DFT results

HSE06 gives Tl2Ge2O7 (Imma) a conduction-band DOS effective mass from HSE06 of 0.18 m₀, an electron Fermi-surface complexity factor calculated with the HSE06 hybrid functional of 1, a minimum eigenvalue of the electron effective mass tensor at the HSE06 level of 0.17 m₀, a HSE06 electron effective mass along the heaviest direction of 0.19 m₀, a smallest HSE06-calculated vertical energy difference between the electron band and the next band near the CB edge of 2.52 eV and an assured Fermi surface complexity factor for electrons from HSE06 of 1.